Simulation summary

* Ho₄NiGa₁₂ (Im3̄m, No. 229): r2SCAN ε2^inter(0.5 eV) 130, ε2^inter(0.75 eV) 70, ε2^inter(1 eV) 59, ε2^inter(1.25 eV) 51, ε2^inter(1.5 eV) 37, ε2^inter(2 eV) 32
* K₃MnRe₂O₉ (P3̄m1, No. 164): r2SCAN+U ε2^inter(3 eV) 5.6, ε2^inter(5 eV) 2.6